MnFeCoNi (Pmm2) | MACE-MPA-0 (machine-learned potential) | cell volume 45.87 Å³ | number of atoms in the cell 4
SrAgCrTe3 (P21/m) | DFT (PBEsol) | cell volume (12 atoms) 311.8 Å³ | volume per atom 25.99 Å³
monoclinic ZrTi3Si4 (Pm, #6) | optB88-vdW | unit cell volume 125.9 Å³ | number of formula units Z 1
orthorhombic S2Br2 (Aea2, #41) | rev-vdW-DF2 | cell volume V 540.0 Å³ | number of atoms in the cell 16 | volume per atom 33.75 Å³
trigonal In2BAs3 (P3m1, #156) | DFT (PBE) | unit cell volume (Z = 1) 145.8 Å³
tetragonal Nb7Cr (I4/mmm, #139) | r²SCAN+rVV10 | cell volume 272.4 Å³ | number of formula units Z 2
rhombohedral K2MoCl3Br3 (R3m, #160) | PET-OMat-S (machine-learned potential) | unit cell volume (hexagonal axes, Z = 3) 837.8 Å³
tetragonal TlBH4 (P4/nmm, #129) | r²SCAN+rVV10 | unit cell volume 136.0 Å³ | number of atoms in the cell 12 | volume per atom 11.33 Å³
trigonal YTlGeCl6 (P312, #149) | DFT (r2SCAN) | cell volume (9 atoms) 286.0 Å³
monoclinic MgCd4ZnO6 (Cm, #8) | revPBE | cell volume V (24 atoms) 305.4 Å³
monoclinic Cu2GeTe3 (Cc, #9) | r²SCAN+rVV10 | volume of the unit cell 633.1 Å³ | number of atoms in the cell 24
trigonal ordered Nb0.5Ta0.5SSe (P3m1, #156) | rev-vdW-DF2 | unit-cell volume (6 atoms) 125.1 Å³ | volume per atom 20.85 Å³
hexagonal LiBH4 (P63, #173) | DFT (r2SCAN) | unit-cell volume (12 atoms) 98.16 Å³
orthorhombic SrSn2Se4 (Pnma, #62) | r²SCAN+rVV10 | unit cell volume 915.0 Å³ | number of atoms in the cell 28 | volume per atom 32.68 Å³
ScBiOS2 (Ima2) | BLYP | unit cell volume (20 atoms) 421.9 Å³
Mg2Sc2Se5 (P-3m1) | r²SCAN+rVV10 | conventional cell volume (Z = 1) 207.6 Å³ | volume per atom 23.07 Å³
monoclinic Zr4RuPt3Ge4 (Pm, #6) | PET-OMat-S (machine-learned potential) | volume of the unit cell 207.3 Å³ | number of atoms in the cell 12 | volume per atom 17.28 Å³
triclinic CdIn3AsTe4 (P1, #1) | r²SCAN+rVV10 | conventional cell volume (Z = 1) 302.3 Å³
monoclinic W2SeTe3 (Pm, #6) | rVV10 | volume of the conventional unit cell 156.9 Å³ | number of formula units Z 1
monoclinic HfSnZr2S8 (P2/m, #10) | r²SCAN+rVV10 | volume of the unit cell (12 atoms) 274.8 Å³ | volume per atom 22.90 Å³
orthorhombic WCr2RuRh6 (Amm2, #38) | DFT (r2SCAN) | unit cell volume (Z = 2) 274.8 Å³ | volume per atom 13.74 Å³
RbLiCuP (P21/m) | hybrid DFT (HSE06) | volume of the unit cell 194.5 Å³ | number of formula units Z 2
triclinic Re(PO4)F (P-1, #2) | r²SCAN+rVV10 | unit-cell volume (14 atoms) 174.3 Å³
HfMn3Fe3SiGe5 (P2) | DFT (PBEsol) | cell volume V (Z = 1) 169.7 Å³